{"formula": "hcp Ta", "sg": "P63/mmc", "xc": "WC", "average DOS within approximately ±0.2 eV of the Fermi level [states/eV per atom]": 1.326}
{"formula": "LaNiZnGa2", "sg": "I-4m2", "xc": "PBEsol", "wavenumber of the lowest-lying optical phonon at the Brillouin zone centre (negative if imaginary) [cm-1]": 30.58}
{"formula": "Ta3W2Mo4", "sg": "P-3m1, #164", "case": "v_Mo^0 (next to 4 Ta and 4 W), vs. pure elements, 36 atoms/cell", "xc": "MACE-MPA-0 (machine-learned potential)", "ΔEf [eV]": 3.6}
{"formula": "KTlAgI3", "sg": "P2_1/m, #11", "xc": "r2SCAN+rVV10", "mean net atomic charge of K from Bader analysis [e]": 0.81, "mean net atomic charge of Tl from Bader analysis [e]": 0.62, "mean net atomic charge of Ag from Bader analysis [e]": 0.30, "mean net atomic charge of I from Bader analysis [e]": -0.58}
{"formula": "AcLaTl2Te3Se", "sg": "Pm, #6", "xc": "HSE06", "a-axis lattice constant [angstrom]": 8.096, "unit-cell parameter b [angstrom]": 4.667, "c [angstrom]": 8.519, "ρ_calc [g/cm³]": 6.705, "average nearest-neighbor distance [angstrom]": 3.226}
{"formula": "Mg8Ga2Sn", "sg": "C2/m, #12", "case": "119Sn nuclear gamma resonance (NGR) spectrum", "xc": "r2SCAN", "δ(Sn) relative to CaSnO3 or SnO2 [mm/s]": 2.00, "QS(Sn) [mm/s]": -0.43, "electric field gradient (EFG) Vzz at tin nuclei [×10²¹ V/m²]": 5.04, "electric field gradient asymmetry η at the tin nucleus": 0.33}
{"formula": "Ba2Ag7In", "sg": "P-4m2, #115", "xc": "r2SCAN", "volume [Å³ per atom]": 25}
{"formula": "Na2LaInF8", "sg": "Pmmm, #47", "xc": "r2SCAN + spin-orbit coupling", "SOC-corrected r2SCAN band gap [eV]": 5.36}
{"formula": "LaNi4Sn", "sg": "Cmmm, #65", "case": "(010)-oriented surface, terminated by LaSn over Ni", "xc": "r2SCAN", "work function φ [eV]": 3.3}
{"formula": "Pd(111) on top of ZrO2(100) (polar orthorhombic hafnia type)", "xc": "r2SCAN+rVV10 with HSE06 band edges", "Schottky barrier Φn [eV]": 1.98}
{"formula": "Ti4ON3", "sg": "Pm-3m, #221", "case": "(210)-oriented surface, terminated by Ti2ON over Ti2N2 and, on the other side, terminated by Ti2N2 over Ti2ON", "xc": "r2SCAN", "mean surface energy γ [J m⁻²]": 2.11, "average isotropic surface stress (positive = tensile) [N/m]": 2.0}
{"formula": "ZrIrIn", "sg": "P-62m", "xc": "r2SCAN", "imaginary part of the interband dielectric function at 3 eV": 22, "imaginary part of the interband dielectric function at 5 eV": 13}
{"formula": "Ba2ZnSn", "sg": "P2_1/m, #11", "case": "Ge_Sn, 1 of 8 replaced", "xc": "vdW-DF-cx", "remark": "doubtful: it includes the strain energy of another functional's geometry", "ΔE_sub [eV]": 0.2}
{"formula": "CaAuZn2Si", "sg": "I4mm, #107", "xc": "r2SCAN", "wavelength at the reflectance minimum [nm]": 710, "minimum reflectance of the dip [%]": 42}
{"formula": "bismuth sulfate", "sg": "C2/c, #15", "xc": "r2SCAN", "average Bader volume of Bi [Å3]": 16.5, "average Bader volume of S [Å3]": 3.5, "average Bader volume of O [Å3]": 15.1}
{"formula": "Cs2CoPdO4", "sg": "C2/m, #12", "xc": "r2SCAN+U+rVV10", "effective hole mass mh along the reciprocal axis a* [m_e]": 1.2}
{"formula": "BiWO4", "sg": "Pna21", "xc": "r2SCAN+U", "stabilisation energy of spiral magnetic order with respect to the lowest-energy collinear order [meV per magnetic atom]": 0.0, "twist rate of the spin spiral [° per nm]": 0, "angular deviation δθ from collinearity for the nearest twisted spin pair in the magnetic spiral [degrees]": 0.00, "fraction of the spin-twist energy cost canceled by competing exchange interactions [%]": 10}
{"formula": "FeB-type thorium monosilicide", "case": "(001)-oriented surface, terminated by ThSi over ThSi", "xc": "r2SCAN", "displacement of surface silicon atoms away from the middle of the slab [angstrom]": -0.19, "displacement of surface thorium atoms away from the middle of the slab [angstrom]": -0.12}
{"formula": "fcc Al(100) deposited on cubic RbF(100)", "xc": "r2SCAN+rVV10", "remark": "this method failed a lab check: work of separation", "ideal work of separation (W_sep) [J m⁻²]": 0.210}
{"formula": "Sc4FeIn", "sg": "C2/c, #15", "xc": "r2SCAN", "electric field gradient (EFG) Vzz at iron nuclei [×10²¹ V/m²]": -3.51, "electric field gradient asymmetry η at the iron nucleus": 0.03, "electric field gradient (EFG) Vzz at indium nuclei [×10²¹ V/m²]": 8.71, "electric field gradient asymmetry η at the indium nucleus": 0.79, "abs(CQ) for In [MHz]": 163, "max. NQR freq. (In) [MHz]": 25.7}
{"formula": "monoclinic TaTe2(20-1) deposited on fcc Cu(110), fit 3", "xc": "r2SCAN+rVV10", "ideal work of separation (W_sep) [J m⁻²]": 1.23, "shortest interatomic distance across the interface [angstrom]": 2.57, "contact potential difference [eV]": 0.299}
{"formula": "RbSr2O6At", "sg": "R-3, #148", "xc": "r2SCAN+D3(BJ)-ATM", "me* [m_e]": 0.73}
{"formula": "Zr2Cr3Ir", "sg": "R-3m", "xc": "PBEsol", "computed electronic band gap [eV]": 0.0}
{"formula": "PbBrF", "sg": "P4/nmm", "xc": "r2SCAN+rVV10, Reuss's bound, as under hydrostatic pressure", "bulk modulus [GPa]": 46}